DFT results

Compound	Space group	Functional	Remark	Result
PbGe2S3	Immm, orthorhombic	r2SCAN	-	volume of the unit cell 264.9 Å³; number of formula units Z 2
CdZn4SeTe4	Imm2, orthorhombic	SG4	-	volume of the unit cell 557.5 Å³; number of atoms in the cell 20
ordered Cd0.5Hg0.5S	C2, monoclinic	r2SCAN+D3(BJ)	-	volume of the unit cell (24 atoms) 530.3 Å³
CsKNb2O6	R3m	r2SCAN	-	volume of the unit cell (hexagonal axes) 423.9 Å³; number of formula units Z 3
Lu2Sc2S4BrCl3	Fmm2, orthorhombic	rVV10	-	volume of the unit cell (48 atoms) 1205 Å³; volume per atom 25.11 Å³
AlN	Fm-3m, cubic	LDA	-	volume of the unit cell 64.76 Å³; number of formula units Z 4
MgCoO2	Pmn21, orthorhombic	PET-OMat-S (machine-learned potential)	-	volume of the unit cell 98.08 Å³; number of atoms in the cell 8; volume per atom 12.26 Å³
LaAuGe	P63/mmc	r2SCAN	-	volume of the unit cell 144.1 Å³; number of formula units Z 2
Ti2VO4	C2/m, monoclinic	r2SCAN+U	-	volume of the unit cell 156.4 Å³; number of atoms in the cell 14
ordered InP0.75Sb0.25	Pmm2, orthorhombic	PET-OMAD-S (machine-learned potential)	-	volume of the unit cell (8 atoms) 219.4 Å³
monoclinic HfO2	P21/c, monoclinic	PBEsol	-	volume of the unit cell 135.4 Å³; number of atoms in the cell 12
CuAg2In	I4/mmm	PET-MAD-S 1.6 (machine-learned potential)	-	volume of the unit cell (Z = 2) 134.9 Å³
Mg3TaNb2Pt6	Cmmm, orthorhombic	PBEsol	-	volume of the unit cell 375.4 Å³; number of formula units Z 2
HgZnSSe	P3m1	PBE+U	-	volume of the unit cell (4 atoms) 98.79 Å³
A15 V3Sn	Pm-3n	LDA	-	volume of the unit cell 114.3 Å³; number of formula units Z 2
Mo2P3	C2/m	r2SCAN	-	volume of the unit cell 310.8 Å³; number of atoms in the cell 20
Pd	-	GFN1-xTB (tight binding)	-	volume of the unit cell 63.21 Å³; number of atoms in the cell 4
TlMnFeS3	P-1	r2SCAN	-	volume of the unit cell (Z = 2) 276.2 Å³
Pb2I3Br	P63mc, hexagonal	r2SCAN+rVV10	-	volume of the unit cell 485.4 Å³; number of formula units Z 2; volume per atom 40.45 Å³
CoSn8	P-62m	r2SCAN+rVV10	-	volume of the unit cell 222.5 Å³; number of formula units Z 1
LiAgB2S4	I-4, tetragonal	PBEsol	-	volume of the unit cell (16 atoms) 241.9 Å³
AgAuHg2Te2I2	Pmc21	PBEsol	-	volume of the unit cell (Z = 2) 521.0 Å³
Cu2Mg5Cd3I18	P321, trigonal	r2SCAN+rVV10	-	volume of the unit cell 921.2 Å³; number of formula units Z 1
MnAu	Pm-3m	PBE	not the ground state	volume of the unit cell 33.27 Å³; number of formula units Z 1; volume per atom 16.64 Å³